Calculated properties

compound; space group; functional; result; expt.
Co9O; P-3m1; DFT (PBE); "density ρ 8.19 g/cc; density of states at the Fermi level 0.88 per eV per atom"; -
K2S3; Cmc2_1; r²SCAN+rVV10; "density ρ 2.20 g/cc; energy above the convex hull of competing phases -34 meV/atom; cohesive energy E_c 3.19 eV atom⁻¹"; density = 2.14 g/cm³
AgPbMgF5; C2/c; DFT (r2SCAN); "density ρ 6.76 g/cc; energy above the convex hull of competing phases 5 meV/atom; cohesive energy E_c 4.16 eV atom⁻¹"; -
RbSm2CuSe4; Cmcm; DFT (r2SCAN); "density ρ 5.78 g/cc; energy above the convex hull of competing phases -25 meV/atom"; -